First-principles data

At the PBEsol level, gamma′-tetracobalt nitride (+3% biaxial strain in the (111) plane) shows a net magnetization of 1.3 μB per atom. According to r²SCAN+rVV10, AgScS$_{2}$ in #160 has a volume of 21 Å^3/atom. According to HSE06, PHSF$_{2}$ in #14 has a calculated VBM–CBM gap of 5.6 eV. According to r²SCAN with hybrid band edges, a 4H-SiC channel with an amorphous Hf$_{0.7}$Y$_{0.3}$O$_{1.85}$ dielectric (remark: a learned potential made the glass; this method failed a lab check: barrier for electrons) has an electron injection barrier of 0.724 eV. At the r2SCAN level, TiNb$_{3}$ in #123 shows an EFG V$_{zz}$ (Ti) of 0.66 ×10²¹ V/m², a (V$_{xx}$ − V$_{yy}$)/V$_{zz}$ at the Ti site of 0.15, an absolute value of eQV_zz/h at the titanium nucleus of 3.94 MHz and a highest Ti NQR frequency of 0.842 MHz. According to r2SCAN, In$_{24}$Sn$_{5}$ in #217 has a DOS(E$_{F}$) (with SOC) of 0.48 per eV per atom. At the r²SCAN+rVV10 with HSE06 band edges level, the NbP(001)/Te(10$\bar{1}$0) contact (remark: this method failed a lab check: a barrier's change between two metals on one substrate) shows an n-SBH of 0.27 eV. At the r2SCAN level, Y$_{5}$Sn$_{11}$ in #71 shows an elastic modulus c$_{44}$ of 31.8 GPa, an elastic modulus c$_{55}$ of 36.0 GPa and an elastic modulus c$_{66}$ of 60.1 GPa. At the r2SCAN level, Mn3SiC in Cmcm shows a net magnetization of 1.5 μB per atom. According to r2SCAN, AuBe5-type UNi$_{5}$ has a saturation magnetization of 0.018 T and a DOS spin polarization at E$_{F}$ of -68 %. At the r2SCAN level, Hf$_{2}$PtGa$_{2}$ in #127 shows an absorption cross section per unit volume of a small sphere in water from 400 to 700 nm of 11 μm²/μm³ and an absorption cross section per unit volume of a small sphere in water from 700 to 1350 nm of 4.3 μm²/μm³. According to BEEF-vdW, VW$_{8}$ in #139 has a volume of 16 Å^3/atom. At the r2SCAN level, Sr$_{3}$LaAg$_{4}$ in #123 shows an ε$_{1}$ at 633 nm of -1.5 and an imaginary part of the dielectric function at 633 nm of 7.6. At the r²SCAN+rVV10 level, K6PuBr8 in R-3 shows a density of states effective mass for electrons of 0.23 m_e, an effective DOS N$_{c}$ (T = 300 K) of 2.8e+18 per cm³, a CB1–CB2 separation within the CBM spin channel of 0.43 eV, an exchange splitting between the conduction band minima of the two spin channels of 0.12 eV, a DOS effective mass m*$_{DOS}$ (holes) of 26 m_e and a N$_{v}$ at 300 K of 3.2e+21 per cm³. According to r²SCAN+U, Sr$_{3}$Mn$_{2}$O$_{6}$ in #167 has a saturation magnetization of 0.16 T. At the PET-MAD-S 1.6 (machine-learned potential) level, Ru3PtCu2Al6 in I4mm shows a compression modulus of 166 GPa. At the r2SCAN level, Hf4Ir7Si6 in Im-3m shows a DOS(E$_{F}$) (with SOC) of 0.20 per eV per atom and a cohesive energy with SOC of 6.72 eV/atom. According to r²SCAN+rVV10, Sr$_{6}$IrN in #12 has an elastic modulus c$_{44}$ of 9.3 GPa, an elastic modulus c$_{55}$ of 20.9 GPa, an elastic modulus c$_{66}$ of 10.3 GPa, an elastic modulus c$_{15}$ of -1.5 GPa, an elastic modulus c$_{25}$ of -0.1 GPa and an elastic modulus c$_{35}$ of 1.8 GPa. At the r2SCAN level, Ba4SrIr3O12 in C2/m shows a ΔH$_{f}$ of -2.1 eV/atom. At the r2SCAN level, Cu$_{5}$AuZnGa$_{2}$ in #36 shows a Fermi-level DOS projected onto Cu 3d orbitals (per eV per Cu atom) of 0.090, a Fermi-level DOS projected onto Au 5d orbitals (per eV per Au atom) of 0.084, a Fermi-level DOS projected onto Zn 3d orbitals (per eV per Zn atom) of 0.007, a Fermi-level DOS projected onto Ga 4s orbitals (per eV per Ga atom) of 0.080 and a Fermi-level DOS projected onto Ga 4p orbitals (per eV per Ga atom) of 0.44. At the SevenNet-0 (machine-learned potential) level, In$_{2}$Al$_{2}$As$_{3}$Sb in #42 (remark: without LO-TO splitting) shows a highest Γ-point phonon frequency of 308 cm⁻¹. According to r²SCAN+rVV10, amorphous Ta$_{0.5}$Ti$_{0.29}$Al$_{0.21}$O$_{x}$ (remark: a learned potential made the glass) has a density d of 5.93 g/cm^3. According to r²SCAN+rVV10, Cs2KI3 in P-3m1 has an absolute value of eQV_zz/h at the potassium nucleus of 0.794 MHz and a highest K NQR frequency of 0.397 MHz. At the r2SCAN level, Sm$_{2}$Ru$_{5}$Ga$_{9}$ in #139 shows an absorption cross section per unit volume of a small sphere in water from 400 to 700 nm of 13 μm²/μm³ and an absorption cross section per unit volume of a small sphere in water from 700 to 1350 nm of 3.6 μm²/μm³. As measured, the interface of Si with GaSb has a valence band offset of 0.05 eV (in size, (110) face, amorphous Si on GaSb(110), staggered gaps, photoemission) and a conduction band offset of 0.49 eV (in size, (110) face, amorphous Si on GaSb(110), staggered gaps, photoemission). At the r²SCAN+rVV10 with HSE06 band edges level, Si(100)/GaSb(100) shows a hole barrier from Si into GaSb of -0.39 eV and an electron barrier from GaSb into Si of 0.11 eV. According to r²SCAN+rVV10, CH$_{6}$N$_{5}$NaO$_{3}$ in #15 has a m$_{e}$* at 2° from c of 3.1 m_e and an electron eff. mass (2° off the (100) normal) of 6.4 m_e. According to r²SCAN with HSE06 band edges, a H interstitial in Cd$_{2}$(SO$_{4}$)(OH)$_{2}$ in #15 has a (1+/1-) level relative to the valence band maximum of 3.71 eV and a (1+/1-) level's depth below the conduction band minimum of 0.87 eV. At the r2SCAN level, NiAs-type RhBi in #194 shows a shear modulus G of 46 GPa and an elastic modulus (E) of 124 GPa. Experimentally, undoped SnTe (NaCl type, Fm-3m) has a band gap of 0.3 eV. At the HSE06 level, substitutional P on the Sn site in cubic tin monotelluride (1 in 16) shows a calculated largest energy gap near the Fermi level of 0.307 eV and a calculated gap between the highest occupied and lowest unoccupied levels of 0.000 eV. At the r2SCAN level, Li$_{2}$P$_{2}$S$_{6}$ in #12 shows a number of electrons in occupied 3p states per P atom of 2.8, a number of electrons in occupied 3p states per S atom of 4.6 and an occupied S 3p band center relative to the valence band maximum of -2.42 eV. According to r2SCAN, the (110) surface of Al4C2SeS in I-4 has a specific surface energy of 1.5 J/m^2. According to TM, KLiMgSe2 in I-4m2 has a ΔH$_{f}$ of -1.3 eV/atom.